Task: estimate the r2SCAN+rVV10 result for La3Ru4I [P-6m2].
Answer: net magnetic moment μ 0.00 μB per atom

Q: What does PBEsol give for Ca₂MgWO₆ [R3]?
A: The net magnetic moment μ is 0.00 μB per atom.

Task: estimate the r²SCAN result for Na₂Pb₂O₃ [I2₁3].
Answer: net magnetic moment μ 0.00 μB per atom

Q: What does r²SCAN give for Na2MgCl4 [Pbam]?
A: The net magnetic moment μ is 0.00 μB per atom.

Q: What does r²SCAN give for TiO(SO₄) [Pnma]?
A: The net magnetic moment μ is 0.00 μB per atom.

Task: estimate the r²SCAN result for Na₃Pd₄P [P4/mmm].
Answer: net magnetic moment μ 0.00 μB per atom

Task: estimate the r²SCAN result for Ta₄ReP₅ [I4/m].
Answer: net magnetic moment μ 0.00 μB per atom

Task: estimate the r2SCAN+D4 result for VOICl₆ [P1̄].
Answer: net magnetic moment μ 0.00 μB per atom

Task: estimate the r²SCAN result for KIrPtSb₂ [P4/nmm].
Answer: net magnetic moment μ 0.00 μB per atom

Task: estimate the HSE06+D3 result for Ag₂MnCl₄ [Cmmm].
Answer: net magnetic moment μ 0.00 μB per atom

Q: What does r²SCAN give for Ta₅VIrAu [Pmm2]?
A: The net magnetic moment μ is 0.12 μB per atom.

Task: estimate the optB86b-vdW result for TlSbO₃ [R3̄].
Answer: net magnetic moment μ 0.00 μB per atom

Q: What does r²SCAN give for Ba₂TiVS₆ [P3̄m1]?
A: The net magnetic moment μ is 0.00 μB per atom.

Task: estimate the r²SCAN result for SrLuCuCoO₅ [P4mm].
Answer: net magnetic moment μ 0.00 μB per atom

Task: estimate the r²SCAN result for RbIrF₅ [P4/mmm].
Answer: net magnetic moment μ 0.00 μB per atom

Q: What does r²SCAN give for TlCrO₃ [Pnma]?
A: The net magnetic moment μ is 0.00 μB per atom.

Task: estimate the r²SCAN result for YCoGe₃ [I4mm].
Answer: net magnetic moment μ 0.00 μB per atom

Task: estimate the HSEsol result for SrAs [P6̄2m].
Answer: net magnetic moment μ 0.00 μB per atom

Task: estimate the r²SCAN result for LuYRh₂ [Amm2].
Answer: net magnetic moment μ 0.00 μB per atom

Q: What does r²SCAN give for PdSO4 [C2/c]?
A: The net magnetic moment μ is 0.00 μB per atom.

Task: estimate the r²SCAN result for Li₃GaAl₂O₆ [C2/m].
Answer: net magnetic moment μ 0.00 μB per atom

Q: What does r²SCAN give for CsAgH2 [P4/mmm]?
A: The net magnetic moment μ is 0.00 μB per atom.

Task: estimate the r²SCAN result for TiNbC [P3m1].
Answer: net magnetic moment μ 0.23 μB per atom

Task: estimate the r²SCAN result for Mn₃Ir [P6₃/mmc].
Answer: net magnetic moment μ 1.00 μB per atom

Task: estimate the HSE06 result for Lu₂ZnZrO₆ [P4̄m2].
Answer: net magnetic moment μ 0.00 μB per atom

Task: estimate the r²SCAN result for LiPt3Al5Sn [P3m1].
Answer: net magnetic moment μ 0.00 μB per atom

Task: estimate the r2SCAN+rVV10 result for InSnBr₃ [Cmcm].
Answer: net magnetic moment μ 0.00 μB per atom

Task: estimate the r2SCAN+rVV10 result for Y₂O₂(O₂) [P2₁/c].
Answer: net magnetic moment μ 0.00 μB per atom

Q: What does optB86b-vdW give for Pb₃Ti₂Br₄ [P3̄m1]?
A: The net magnetic moment μ is 0.00 μB per atom.

Q: What does r²SCAN give for KTa(PO₄)₂ [C2/c]?
A: The net magnetic moment μ is 0.00 μB per atom.

Task: estimate the r2SCAN+rVV10 result for YNi₅ [P6/mmm].
Answer: net magnetic moment μ 0.31 μB per atom

Task: estimate the r²SCAN result for Cu5Fe3S6Cl2 [I-43m].
Answer: net magnetic moment μ 0.00 μB per atom